Calculated properties

Compound  Symmetry  Case  Functional  Remark  Result
La₂O₄  C2/m, monoclinic  -  r2SCANh, of the electrons alone, at long wavelengths  -  birefringence δ 0.058; index of refraction 1.972
Cu₄P  I4̄2m, tetragonal  -  r2SCAN  -  reflectance at 450 nm 54 %; reflectance at 550 nm 56 %; reflectance at 633 nm 51 %; reflectance at 650 nm 50 %
Mg3Hg2Se5  I-4m2  -  r2SCAN+rVV10  -  in-plane (ab) hole effective mass 0.59 m_e; effective hole mass along the crystallographic c axis 21 m_e
ringwoodite (Mg₂SiO₄)  -  O self-interstitial, under the most favorable growth conditions for the defect  r2SCAN with HSE06 band edges  further charges may be stable  energy of formation for net charge 0 with the electron chemical potential at the VBM 4.24 eV; energy of formation for net charge -1 with the electron chemical potential at the VBM 9.44 eV; energy of formation for net charge -2 with the electron chemical potential at the VBM 13.69 eV
Ir₂Y₅Te₂  Cmce, orthorhombic  193Ir Mössbauer spectrum  r2SCAN+rVV10  -  Ir Mössbauer isomer shift with respect to iridium metal 2.15 mm/s
Fe2Pd9Cu  P4/mmm  -  r2SCAN  -  mean atomic volume 14.4 Å3/atom
C₂₀H₁₉F  P1̄, triclinic  -  r2SCAN+rVV10  -  C–H nearest-neighbor distance 1.08 angstrom; smallest carbon–carbon separation d_min 1.34 angstrom; C–F nearest-neighbor distance 1.36 angstrom
SnNi₂SrSb  P4/nmm, tetragonal  -  r2SCAN  -  density of states at the Fermi level with spin-orbit coupling 0.53 per eV per atom
CuO2Br  -  (11-20) film, about 9 Å thick (on the ordered crystal's own axes), with Ag for the outermost Cu  BLYP  -  calculated band-gap energy 0.00 eV
Mg₆Y₅Ca  Immm, orthorhombic  -  r2SCAN  -  stiffness coefficient c11 88.6 GPa; stiffness coefficient c12 32.8 GPa; stiffness coefficient c13 1.5 GPa; stiffness coefficient c22 56.8 GPa; stiffness coefficient c23 34.7 GPa; stiffness coefficient c33 85.9 GPa
NiCeAsH₂  P6₃/mmc, hexagonal  -  r2SCAN  -  Ni–H nearest-neighbor distance 1.57 angstrom; Ni–As nearest-neighbor distance 2.39 angstrom; Ce–H nearest-neighbor distance 2.45 angstrom
Ta₂Ca₂O₇  C2/m, monoclinic  (110)-oriented surface, 5.4 Å slab  HSE06  -  calculated lowest direct bandgap 5.429 eV
Al₆AuNiY₂  P4mm, tetragonal  -  r2SCAN  -  bulk modulus B_0 99 GPa
AuSc₄GeC₂  P6̄m2, hexagonal  -  r2SCAN  -  N_3d(E_F) of Sc in states/(eV·Sc atom) 0.43; N_5d(E_F) of Au in states/(eV·Au atom) 0.023; N_4s(E_F) of Ge in states/(eV·Ge atom) 0.017; N_4p(E_F) of Ge in states/(eV·Ge atom) 0.30; N_2p(E_F) of C in states/(eV·C atom) 0.052
CrNi2Zn  P4/mmm  -  r2SCAN  -  imaginary part of the interband dielectric function at 3 eV 13; imaginary part of the interband dielectric function at 5 eV 8.1
CsMnSe₂O₈  C2/m, monoclinic  -  r2SCAN  -  conduction-band effective mass 2.70 m_e